First-principles data

r2SCAN+rVV10 run on GaCr8Te16 in #115 finished: net moment per formula unit = 21.14 μB
r²SCAN run on Ti10FeSb5 in #97 finished: net moment m per formula unit = 0.00 μ_B
PBEsol run on Fe6Al2GaB6 in #12 (remark: another spin order may be lower) finished: net moment per formula unit = 7.37 μB
HSE06 run on CaTiO3 in #38 finished: net magnetic moment = 0.00 μB per formula unit
r²SCAN run on SrV2H6 in #191 finished: total magnetic moment = 0.00 μB/formula unit
r²SCAN run on Sm2CuCoO6 in R-3 (remark: 4f moments left out) finished: total spin moment = 2.0 μB per formula unit
r2SCAN+U+rVV10 run on MnPtBr6 in #148 finished: total spin moment per formula unit = 0.00 μB
PBEsol run on CdVI4 in #8 (remark: the magnetic order is undecided) finished: total magnetic moment = 3.0 μB per formula unit
r²SCAN run on CsOsO3N in #62 finished: total spin moment = 0.00 μB/formula unit
r2SCAN+rVV10 run on Cu2Ge2MoTe5 in #13 finished: total spin moment = 0.00 μB per formula unit
HSEsol run on Tl2Sn2O7 in #227 finished: total spin moment = 0.00 μB per formula unit
r²SCAN run on Ni3Sn4 in C2/m finished: net magnetic moment = 0.00 μB/formula unit
LDA run on B2 TiAu in Pm-3m finished: magnetic moment per formula unit = 0.13 μB
r2SCAN+U run on MgTi2O4 in #88 finished: net moment = 0.00 μB/formula unit
r²SCAN run on Ta3Tl2C2 in #194 finished: net moment = 0.00 μB/formula unit
r²SCAN run on Ti4P2N3 in #194 finished: total spin moment = 0.00 μB/formula unit
r²SCAN run on TiNbAl2 in P4/mmm finished: magnetic moment = 0.00 μB/formula unit
r²SCAN run on Rb2Mn3S4 in #72 finished: total magnetic moment per formula unit = 0.00 μB
HSE06 run on Gd3ZrO in #115 finished: net moment m per formula unit = 0.00 μ_B
r2SCAN+rVV10 run on TiCo in P4/nmm (remark: another spin order may be lower) finished: net moment m per formula unit = 1.25 μ_B
r2SCAN+rVV10 run on Sr3PbTe4 in #221 finished: total spin moment per formula unit = 0.00 μB
HSE06 run on LiBePO4 in #9 finished: net moment m per formula unit = 0.00 μ_B
r2SCAN+U run on Ca4Mn3SbO12 in P-1 finished: magnetic moment = 10.0 μB per formula unit
r²SCAN run on G-phase Ta6Fe16Si7 in #225 finished: net moment per formula unit = 0.00 μB